Calculated properties

crystal & space group & theory & remark & result \\
\hline
amorphous Al75B25 oxide & - & r2SCAN+rVV10 & a learned potential made the glass & material density 2.859 g/cm3; E 128.121 GPa; ⟨CN_cation⟩ 4.171; average bond length 1.728 angstrom; energy of formation -3.033 eV per atom \\
Hf(CO3)2 & Pa-3 & r2SCAN+rVV10 & - & D$_{calc}$ 4.14 g/cm3; E$_{compound}$ − E$_{competing}$ phases 17 meV atom⁻¹; atomization energy per atom 6.55 eV per atom \\
Bi$_{4}$Nb$_{10}$WTcO$_{36}$ & P$\bar{1}$, No. 2 & r2SCANh & - & D$_{calc}$ 6.57 g/cm3; E$_{compound}$ − E$_{competing}$ phases 26 meV atom⁻¹ \\
AuCu4Tb & F-43m, cubic & r2SCAN & - & D$_{calc}$ 11.50 g/cm3; E$_{compound}$ − E$_{competing}$ phases -17 meV atom⁻¹; DOS at E$_{F}$ 0.53 per eV per atom \\